Computed values

compound, symmetry, system, functional, result, measured
Ni4 Si1 Tb1, "Cmmm, orthorhombic", -, DFT-r2SCAN, vibrational entropy (50 K) 13.2 J/(mol K); vibrational entropy (100 K) 52.2 J/(mol K); vibrational entropy (200 K) 125.4 J/(mol K); vibrational entropy (298 K) 178.2 J/(mol K); vibrational entropy (600 K) 277.8 J/(mol K); vibrational entropy (1000 K) 353.4 J/(mol K), -
Fe2 Ge2 Th1, "I4/mmm, tetragonal", -, DFT-r2SCAN, energy above hull 0.0 meV/atom; cohesive energy 5.03 eV/atom; states at Fermi level 0.36 per eV per atom; unenhanced Sommerfeld coefficient 4.20 mJ/(mol K²); density 9.21 g/cm³; formation energy with spin-orbit coupling -0.428 eV/atom, -
Cu1 Ir1 Ni2, "Pmm2, orthorhombic", -, DFT-r2SCAN, energy above hull 68 meV/atom; cohesive energy 5.02 eV/atom; states at Fermi level 1.01 per eV per atom; unenhanced Sommerfeld coefficient 9.56 mJ/(mol K²); density 13.1 g/cm³; formation energy with spin-orbit coupling 0.046 eV/atom, -
Co3 Fe1 Pt1, "P2_1/m, monoclinic", -, DFT-r2SCAN, energy above hull 102 meV/atom; cohesive energy 4.98 eV/atom; states at Fermi level 0.68 per eV per atom; unenhanced Sommerfeld coefficient 7.95 mJ/(mol K²); density 11.74 g/cm³; formation energy with spin-orbit coupling -0.069 eV/atom, -
Sb1 Ti3, "Pm-3n, cubic", -, PBEsol+DMFT, electronic heat capacity coefficient γ 22.536 mJ/(mol K²), -
Mg2SiO4, I-42d, -, "r2SCAN, quasi-harmonic to first order, at constant pressure, with the electrons' part, if any", heat capacity at constant pressure at 300 K by r2SCAN 116.9 J/(mol K), Mg2SiO4 (Pnma): heat capacity = 118.42 J/(mol K) (298 K)
Co1 Mg1, "Fd-3m, cubic", -, "PBEsol, quasi-harmonic to first order, at constant pressure, with the electrons' part, if any", heat capacity at constant pressure at 300 K by PBEsol 48.2 J/(mol K), -
RhPd8Au2, C2/m, -, DFT-r2SCAN, energy above hull 41 meV/atom; cohesive energy 4.10 eV/atom; states at Fermi level 1.03 per eV per atom; unenhanced Sommerfeld coefficient 26.8 mJ/(mol K²); density 13.27 g/cm³; formation energy with spin-orbit coupling -0.007 eV/atom, -
In1 Pd1 Sb1, "Fmmm, orthorhombic", same cell size and shape as AgInSb, PBEsol+DMFT, electronic heat capacity coefficient γ 3.021 mJ/(mol K²), -
ordered Si0.5Ge0.5C, "P-4m2, tetragonal", -, DFT-PBEsol, mean linear thermal expansion coefficient at 300 K 2.885 10⁻⁶/K; mean Grüneisen parameter at 300 K 0.782; heat capacity at constant pressure at 300 K 30.22 J/(mol K); entropy at 298.15 K 22.88 J/(mol K), -
La4SbTe2Se, P2/m, -, r2SCAN+rVV10, isochoric heat capacity (50 K) 99.2 J/(mol K); isochoric heat capacity (100 K) 162.4 J/(mol K); isochoric heat capacity (200 K) 188.8 J/(mol K); isochoric heat capacity (298 K) 194.4 J/(mol K); isochoric heat capacity (600 K) 198.4 J/(mol K); isochoric heat capacity (1000 K) 199.2 J/(mol K), -
Au12 In1 Mg3, "P4/mmm, tetragonal", -, DFT-r2SCAN, energy above hull 24 meV/atom; cohesive energy 3.36 eV/atom; states at Fermi level 0.29 per eV per atom; unenhanced Sommerfeld coefficient 10.7 mJ/(mol K²); density 15.05 g/cm³; formation energy with spin-orbit coupling -0.327 eV/atom, -
Ir1 Ni3, "P4/mmm, tetragonal", "(110) face, 5.5 Å thick film", PBEsol+DMFT, electronic heat capacity coefficient γ 41.96 mJ/(mol K²), -
Fe2Se3 (iron(III) selenide), "C2/m, monoclinic", -, DFT-r2SCAN, vibrational entropy (50 K) 24.0 J/(mol K); vibrational entropy (100 K) 72.5 J/(mol K); vibrational entropy (200 K) 144.5 J/(mol K); vibrational entropy (298 K) 191.5 J/(mol K); vibrational entropy (600 K) 277.0 J/(mol K); vibrational entropy (1000 K) 340.5 J/(mol K), -
C6 Ga2 Mn21, "C2, monoclinic", -, DFT-r2SCAN, energy above hull 113 meV/atom; cohesive energy 4.10 eV/atom; states at Fermi level 0.51 per eV per atom; unenhanced Sommerfeld coefficient 35.1 mJ/(mol K²); density 7.06 g/cm³, -
Ni1 O4 Sb2, "P4_2/mbc, tetragonal", -, r2SCAN+U, isochoric heat capacity (50 K) 30.8 J/(mol K); isochoric heat capacity (100 K) 67.2 J/(mol K); isochoric heat capacity (200 K) 114.1 J/(mol K); isochoric heat capacity (298 K) 138.6 J/(mol K); isochoric heat capacity (600 K) 163.8 J/(mol K); isochoric heat capacity (1000 K) 170.1 J/(mol K), -